| formula | symmetry | case | method | result |
|---|---|---|---|---|
| VNiRhIr | Pmmm | - | r2SCAN meta-GGA | electric field gradient (EFG) Vzz at vanadium nuclei -1.51 ×10²¹ V/m²; EFG asymmetry (V) 0.82; magnitude of e²qQ/h at the V site 1.90 MHz; highest zero-field quadrupole resonance frequency of the V nuclei 0.377 MHz; electric field gradient (EFG) Vzz at nickel nuclei -0.87 ×10²¹ V/m² |
| tetragonal HfGeTe | P4/nmm | (001) surface plane, slab: large | r2SCAN meta-GGA | r2SCAN-calculated fluorine adsorption energy ΔE_F -0.42 eV |
| monoclinic LiTlZnBr4 | P21/m | - | HSE06 hybrid DFT | calculated minimum direct band gap 4.77 eV; calculated band-gap energy (incl. SOC) 4.33 eV; calculated minimum direct band gap with spin-orbit coupling 4.48 eV |
| La2Rh4GaSi3 | P-4m2 | - | r2SCAN meta-GGA | interband imaginary permittivity ε″ at 0.5 eV 61; interband imaginary permittivity ε″ at 0.75 eV 55; interband imaginary permittivity ε″ at 1 eV 45; interband imaginary permittivity ε″ at 1.25 eV 26; interband imaginary permittivity ε″ at 1.5 eV 19; interband imaginary permittivity ε″ at 2 eV 14 |
| Ba2Re6S11 | R-3c | - | r2SCAN meta-GGA | Pugh's ductility index (B/G) 1.86; longitudinal speed of sound 3.83 km/s; transverse elastic wave velocity vt 2.14 km/s; Debye velocity 2.38 km/s; Debye temperature 258 K; minimum lattice thermal conductivity 0.60 W/m·K |
| cubic NiSeS | P213 | - | r²SCAN+rVV10 | density of states within about 0.4 eV of the Fermi energy 0.688 states/eV per atom |
| cubic CdF2(111) on a cubic Ar(111) substrate, coincidence cell 4 | - | - | r²SCAN+rVV10 | ideal work of separation (W_sep) 0.156 J/m^2; minimum interfacial distance 3.33 Å; interfacial dipole energy 0.298 eV |
| trigonal Gd2CN2O2 | P-3m1 | ε_biax = +0.75% in the (0001) plane | DFT (PBEsol) | mh* (harmonic average over directions) 2.689 m₀; highest spin magnetic moment among all atomic sites 6.853 μB; strain energy Es 0.994 meV atom⁻¹; mean in-plane stress σ∥ (positive = tensile) 1.476 GPa |